According to r2SCAN, α′-Ga₂S₃ (Cc, #9) (remark: signs depend on the cell's orientation) has an electronic part of the linear electro-optic coefficient r33 of -3.45 pm/V, an electronic part of the linear electro-optic coefficient r23 of 1.65 pm/V, an electronic part of the linear electro-optic coefficient r21 of -2.38 pm/V, an electronic part of the linear electro-optic coefficient r62 of -2.33 pm/V, an electronic part of the linear electro-optic coefficient r11 of 2.39 pm/V and an electronic part of the linear electro-optic coefficient r42 of 1.57 pm/V.